DFT results

Formula, Symmetry, Case, Method, Remark, Result
cubic ZrO2 (110) on top of tetragonal CuGaS2 (110), -, -, r²SCAN+rVV10 with HSE06 band edges, -, VBM of ZrO2 relative to CuGaS2 -2.55 eV; CBM of ZrO2 relative to CuGaS2 0.263 eV
SrCd2Sb2, P-3m1, holes, HSE06+SOC, -, "Seebeck coefficient (1e+18 cm⁻³ doping, 600 K) 315 uV/K; Seebeck coefficient (1e+19 cm⁻³ doping, 600 K) 282 uV/K; Seebeck coefficient (1e+20 cm⁻³ doping, 600 K) 127 uV/K"
CsTlNpBr6, "P-31c, trigonal", -, r²SCAN+U, -, energy above the ground-state hull 55 meV/atom; density 4.64 g/cm^3
Hf3In4, P4/mbm, "(100) surface, 15.2 Å film", HSE, -, calculated VBM–CBM gap 0.00 eV
La6CoZnIn2, "R-3, rhombohedral", -, r²SCAN, -, V_zz(La) -8.91 ×10²¹ V/m²; asymmetry parameter η of the La EFG tensor 0.14; absolute value of eQV_zz/h at the lanthanum nucleus 44.4 MHz; highest La NQR frequency 9.50 MHz; V_zz(Co) -0.15 ×10²¹ V/m²; asymmetry parameter η of the Co EFG tensor 0.00
Ti3InO, "Cmcm, orthorhombic", "neutral indium-site vacancy (V_In), periodic cell with 30 atoms", GGA-PBEsol, -, D(E) averaged from about 0.4 eV below to about 0.4 eV above E_F 0.718 states/eV per atom
Mn2Au3Al3, "P63/mcm, hexagonal", -, r²SCAN, -, net magnetic moment μ 1.00 Bohr magnetons per atom
ordered W0.75Mo0.25Si2, "P4/mmm, tetragonal", "neutral silicon-site vacancy (V_Si) (site 3 of 4), periodic cell with 48 atoms", GGA-PBEsol, -, D(E) averaged from about 0.4 eV below to about 0.4 eV above E_F 0.240 states/eV per atom
C12H10Cl2CdN2O4, "P-1, triclinic", -, r²SCAN+D3(BJ), -, volume 10.9 Å^3/atom
TaRh4Ga3, I4/mmm, start: r²SCAN, G₀W₀@r²SCAN, -, τ_e at 2 eV (G₀W₀) 6.3 fs; single-shot GW inelastic MFP of excited electrons at 2 eV 2.2 nm; G0W0 hole lifetime at 2 eV 6.5 fs; hole IMFP at 2 eV (G0W0) 1.7 nm; single-shot GW inelastic MFP of excited electrons at 5 eV 1.5 nm
Ti4Nb4Mo3, "C2/m, monoclinic", -, r²SCAN, -, bare intraband plasma frequency ħω_p 3.97 eV; lowest bare plasma energy over all polarisations 3.20 eV; lowest plasmon energy ħω_pl 10.53 eV; LSPR quality factor −ε′/ε″ (λ = 633 nm) 0.20; solar absorptance of an opaque sample 34 %; daylight transmittance of a 10 nm film 21 %
Sc6Mg2Co, Amm2, -, r²SCAN, -, magnetisation μ_0M 0.091 T; spin polarization ratio at the Fermi level -7 %
TaCrP, "P-62m, hexagonal", -, r²SCAN, -, calculated energy gap including spin-orbit interaction 0.00 eV
Ba5Al2Sn5, "C2/m, monoclinic", -, r²SCAN, -, mean Bader charge on barium atoms 1.22 e; mean Bader charge on aluminum atoms 0.69 e; mean Bader charge on tin atoms -1.50 e
MgTiRhPt, "P-42m, tetragonal", -, GGA-PBEsol, -, formation energy -0.77 eV atom⁻¹
Sc6Cu5Ge, "Immm, orthorhombic", -, r²SCAN, -, C_abs/V of a small sphere in water (400–700 nm) 20 μm²/μm³; C_abs/V of a small sphere in water (700–1350 nm) 9.9 μm²/μm³
SrTeO4, Pbcn, interstitial O, HSE, further charges may be stable, (+/0) thermodynamic transition level above the valence band edge 1.84 eV; (+/0) thermodynamic transition level below the conduction band edge 2.48 eV; (0/−) thermodynamic transition level above the valence band edge 3.18 eV; (0/−) thermodynamic transition level below the conduction band edge 1.14 eV; (−/2−) thermodynamic transition level above the valence band edge 3.18 eV; (−/2−) thermodynamic transition level below the conduction band edge 1.14 eV
MnIr, Pmma, -, WC, -, net magnetic moment μ 0.00 Bohr magnetons per atom
ordered Hg0.5Cd0.5Te, "R3m, rhombohedral", -, HSE06+SOC, -, intrinsic Seebeck coefficient at 300 K with DOS scattering -503 uV/K; intrinsic Seebeck coefficient at 600 K with DOS scattering -235 uV/K; intrinsic Seebeck coefficient at 900 K with DOS scattering -156 uV/K
Pt3Zn2Al, "Cmmm, orthorhombic", -, r²SCAN, -, Im ε_inter at ħω = 0.5 eV 15; Im ε_inter at ħω = 0.75 eV 11; Im ε_inter at ħω = 1 eV 13; Im ε_inter at ħω = 1.25 eV 14; Im ε_inter at ħω = 1.5 eV 13; Im ε_inter at ħω = 2 eV 10
VCr2Ir5, "Immm, orthorhombic", -, r²SCAN, -, g(E_F) 0.69 per eV per atom
LiSi2N3, Cmc21, Fe on Li's site, HSE, -, (2+/+) thermodynamic transition level above the valence band edge 0.64 eV; (2+/+) thermodynamic transition level below the conduction band edge 5.87 eV; (+/0) thermodynamic transition level above the valence band edge 3.71 eV; (+/0) thermodynamic transition level below the conduction band edge 2.80 eV; (0/−) thermodynamic transition level above the valence band edge 5.39 eV; (0/−) thermodynamic transition level below the conduction band edge 1.11 eV
Sr2GaTaO6 (strontium gallium tantalate), "I4/m, tetragonal", CB electrons, r²SCAN+SOC, -, "Seebeck coefficient (1e+18 cm⁻³ doping, 600 K) -724 uV/K; Seebeck coefficient (1e+19 cm⁻³ doping, 600 K) -527 uV/K; Seebeck coefficient (1e+20 cm⁻³ doping, 600 K) -333 uV/K; Seebeck coefficient (1e+21 cm⁻³ doping, 600 K) -165 uV/K"
ordered YIn0.5Al0.5, "Amm2, orthorhombic", -, r²SCAN, -, C_abs/V of a small sphere in water (400–700 nm) 22 μm²/μm³; C_abs/V of a small sphere in water (700–1350 nm) 7.3 μm²/μm³